Simulation summary

Calculations on Mn4Al13Si4 (manganese aluminum silicide) in F-43m with r2SCAN meta-GGA yield an elastic stiffness C11 of 222 GPa, an elastic stiffness C12 of 47.8 GPa and an elastic stiffness C44 of 67.0 GPa.

With r2SCAN+rVV10, we obtain for GaNpCl4 (gallium neptunium chloride) in R-3m an electron mass m* in the basal (ab) plane of 12 m₀.